Calculated properties

Calculations on NHS2O4F2 (P21) with r²SCAN+rVV10 yield an elastic stiffness C46 of -2.5 GPa.
Calculations on orthorhombic MgRh6In5 intermetallic (Cmmm, orthorhombic) with r²SCAN yield a CIELAB lightness of 77, a CIELAB a* of -1, a CIE b* of 5 and a CIELAB chroma C* of 5.
With r²SCAN, we obtain for hexagonal yttrium silver tin sulfide (Y3AgSnS7) (P63, hexagonal) a DOS effective mass m_d* of the conduction band of 1.4 mₑ, a N_C (300 K) of 4.2e+19 cm^-3, an energy distance from the lowest conduction band to the next of 0.31 eV, an effective hole mass of 2.3 mₑ, a density of states effective mass of holes of 4.3 mₑ and an effective density of states for holes at T = 300 K of 2.2e+20 cm^-3.
With r²SCAN+rVV10, we obtain for Pnma NdBO3(011) on R-3m MgB9N(0001) an interfacial work of separation of 1.03 J m⁻², a shortest distance across the interface of 2.03 Å and an interface dipole of -1.74 eV.
Calculations on free carriers (electrons) in stannite-type Cu2HgSnSe4 with r²SCAN with spin–orbit coupling (remark: The undoped crystal's own electrons and holes change the coefficient by 10 μV/K or more up to 10¹⁸ per cm³ at 300 K, up to 10¹⁹ at 600 K and up to 10²⁰ at 900 K, and the second set's often at heavier doping and lower temperature too. Those values hang on the gap, and on giving electrons and holes the same relaxation time. r2SCAN can close a real gap) yield a thermoelectric power (TEP) at 600 K with doping of 1e+18 per cubic centimetre of -78 uV/K, a thermoelectric power (TEP) at 600 K with doping of 1e+19 per cubic centimetre of -105 uV/K and a thermoelectric power (TEP) at 600 K with doping of 1e+20 per cubic centimetre of -104 uV/K.
Calculations on tetragonal Cu3Si (tricopper silicide) (I4/mmm, tetragonal) with r²SCAN yield a Pugh's ratio B/G of 2.51, a longitudinal sound velocity of 5.63 km s⁻¹, a transverse sound velocity of 2.88 km s⁻¹, a Debye sound velocity v_D of 3.22 km s⁻¹, a θ_D of 424 K and an amorphous limit of the lattice thermal conductivity of 1.2 W/m-K.
Calculations on a neutral Sc vacancy in Sr3ScCrO6 (R-3c) (Sc-rich) with r²SCAN+U yield a ΔM_tot of 1 μB.
With r²SCAN+rVV10, we obtain for monoclinic C12H20N2OSi (P21, monoclinic) a b-axis hole mass m_h,b of 2.0 mₑ.